DFT results

Q: What does r²SCAN give for Li3Ta2VO9 (space group P3c1, trigonal)?
A: The unit cell volume is 303.3 Å³ and the number of formula units Z is 2.

Task: estimate the r²SCAN+U result for ordered W0.5Mo0.5O2 (space group P-42_1m, tetragonal).
Answer: unit cell volume 141.5 Å³, number of atoms in the cell 12 and volume per atom 11.79 Å³

Task: estimate the r²SCAN result for O'3-NaNiO2 (space group C2/m).
Answer: unit cell volume 77.96 Å³ and number of atoms in the cell 8

Q: What does PET-OMAD-S (machine-learned potential) give for GePb4C (space group Cm, monoclinic) (remark: doubtful: it relaxed to a cell whose proportions differ from the given one's by over 8%)?
A: The unit cell volume (Z = 2) is 338.3 Å³.

Task: estimate the HSE result for Cr2B9P13 (space group R3m, rhombohedral).
Answer: unit cell volume (hexagonal axes, 72 atoms) 875.5 Å³

Task: estimate the PET-MAD-S 1.6+D3(BJ) (machine-learned potential) result for MgZnO2 (space group R-3m, rhombohedral).
Answer: unit cell volume (hexagonal axes) 112.9 Å³ and number of formula units Z 3

Task: estimate the r²SCAN+U result for NaV2O3 (space group Cmc2_1, orthorhombic).
Answer: unit cell volume 248.9 Å³ and number of formula units Z 4

Task: estimate the r²SCAN+U result for Mo3O4(PO4)3 (space group P-1, triclinic).
Answer: unit cell volume (44 atoms) 600.6 Å³

Task: estimate the r²SCAN result for Au4Si (space group I-42m).
Answer: unit cell volume (10 atoms) 180.3 Å³

Q: What does GGA-PBE give for Pb2SeSO6 (space group Pm, monoclinic)?
A: The unit cell volume (10 atoms) is 161.5 Å³.

Q: What does r²SCAN+rVV10 give for LaBiO4 (space group C2/c, monoclinic)?
A: The unit cell volume (24 atoms) is 344.9 Å³.

Q: What does r²SCAN+D3(BJ) give for SbICl6 (space group P-42_1m, tetragonal)?
A: The unit cell volume (16 atoms) is 514.9 Å³.